Calculated properties

glassy germanium-arsenic-tellurium-selenium (6 at.% Ge, 12 at.% As, 50.8 at.% Te and 31.2 at.% Se) was studied in r2SCAN+D3 (remark: a learned potential made the glass), where its energy of formation equals 0.043 eV per atom.
Within r2SCAN meta-GGA, glassy Al₂₁.₉Si₁₈.₇O₃₈N₂₁.₄ (remark: a learned potential made the glass) is found to have an energy of formation of -2.268 eV per atom.
glassy Al₁₂.₄Ta₁₀.₈Si₁₀.₄O₆₆.₄ was studied in r2SCAN meta-GGA (remark: a learned potential made the glass), where its energy of formation equals -2.980 eV per atom.
glassy La₂₂.₁Si₁₆O₅₅.₈N₆.₂ was studied in r2SCAN meta-GGA (remark: a learned potential made the glass), where its energy of formation equals -3.204 eV per atom.